At the r2SCAN+D4+SOC level, CuAlCl₄ (cuprous tetrachloroaluminate) [I4̄] (remark: doubtful: it relaxed to a cell whose proportions differ from the given one's by over 8%) shows a unit-cell volume (Z = 2) of 285.0 Å³. At the r2SCAN level, ScCoSi [Pnma] shows a volume of the unit cell (12 atoms) of 174.1 Å³ and a volume per atom of 14.51 Å³. According to r2SCAN, Mn₂Ti₃N₅ [P4/mmm] has a cell volume of 124.7 Å³ and a number of formula units Z of 1. According to r2SCAN+D3(BJ), TiP2O6F2 [P-3m1] has a unit-cell volume (11 atoms) of 139.0 Å³. According to r2SCAN, Mg₃Y₄Sn [R3̄m] has a volume of the conventional unit cell (hexagonal axes) of 645.0 Å³, a number of atoms in the cell of 24 and a volume per atom of 26.87 Å³. At the MACE-MPA-0 (machine-learned potential) level, hcp elemental cadmium shows a cell volume V (2 atoms) of 45.99 Å³. According to vdW-DF-cx, SrPb₂O₂I₂ [C2/m] has a volume of the conventional unit cell (Z = 2) of 395.4 Å³. At the optPBE-vdW level, TaS (tantalum monosulfide) [P6₃/mmc] shows a unit cell volume (Z = 2) of 62.79 Å³ and a volume per atom of 15.70 Å³. According to r2SCAN+rVV10, K₂MgCr₂O₈·2H₂O [P1̄] has a cell volume of 226.7 Å³ and a number of formula units Z of 1. At the r2SCAN+rVV10 level, CaPtN [P4₂/mmc] shows a unit cell volume of 99.60 Å³ and a number of atoms in the cell of 6. According to r2SCAN, MgHf3C4 [Pm-3m] has a cell volume V (Z = 1) of 99.56 Å³. At the PBE level, Mg₅Ag₂Zn₅ [Pm] shows a unit cell volume of 218.3 Å³ and a number of atoms in the cell of 12. At the revPBE level, antifluorite dimagnesium stannide shows a volume of the conventional unit cell of 324.2 Å³ and a number of atoms in the cell of 12. According to MACE-MPA-0+D3(BJ) (machine-learned potential), Ga₄PAs₃ [Pmm2] has a volume of the unit cell of 177.3 Å³ and a number of formula units Z of 1. At the r2SCAN level, shandite Co₃In₂S₂ shows a unit cell volume (hexagonal axes) of 333.5 Å³ and a number of formula units Z of 3. At the r2SCAN+U level, ZnCrAs₂O₇ [P2₁/c] shows a volume of the conventional unit cell (Z = 4) of 545.2 Å³ and a volume per atom of 12.39 Å³. According to r2SCAN, Lu2Mn3NiSn4 [C222] (remark: doubtful) has a volume of the unit cell of 421.8 Å³, a number of formula units Z of 2 and a volume per atom of 21.09 Å³. At the r2SCAN+rVV10 level, BiIn₃Te₆ [P1] shows a unit cell volume (Z = 8) of 2846 Å³. According to PBEsol, Fe₃B (triiron boride) [Pnma] has a volume of the unit cell (16 atoms) of 147.8 Å³. At the r2SCAN+rVV10 level, BrCl [P-1] shows a cell volume V (12 atoms) of 354.4 Å³. At the HSE06 level, Na₂ZnV₂O₇ [P4̄2₁m] shows a unit cell volume of 352.8 Å³ and a number of formula units Z of 2. At the r2SCAN level, Cs₃NdAs₂O₆ [P3̄m1] shows a unit cell volume (Z = 1) of 259.2 Å³. At the PBE level, SrCd₂As₂ [P3̄m1] shows a unit-cell volume (Z = 1) of 132.2 Å³. At the HSE06 level, Ni2InSn3 [P42/mcm] shows a unit cell volume (Z = 2) of 236.3 Å³. According to PBE, Ga₃AlN₄ [Pmc2₁] has a unit cell volume of 183.6 Å³, a number of atoms in the cell of 16 and a volume per atom of 11.48 Å³. At the MACE-MPA-0 (machine-learned potential) level, chalcopyrite CuGaSe2 [I-42d] shows a unit cell volume (16 atoms) of 363.2 Å³. At the r2SCAN level, Ag₂GeS₃ [Cc] shows a volume of the unit cell of 532.1 Å³ and a number of atoms in the cell of 24. According to PBE, Y2Hf4O11 [C2] has a unit cell volume (Z = 2) of 419.9 Å³ and a volume per atom of 12.35 Å³. At the r2SCAN level, CaPdGa₂Ge [Imm2] shows a cell volume V (10 atoms) of 188.1 Å³. At the EAM (force field) level, MoPt [Pmma] shows a conventional cell volume (4 atoms) of 63.81 Å³. At the LDA level, MgVPO₆ [Cm] shows a unit-cell volume of 201.5 Å³, a number of formula units Z of 2 and a volume per atom of 11.19 Å³. At the PET-OMat-S (machine-learned potential) level, BaTi₂SnS₆ [P4/mmm] shows a cell volume V of 220.5 Å³, a number of formula units Z of 1 and a volume per atom of 22.05 Å³.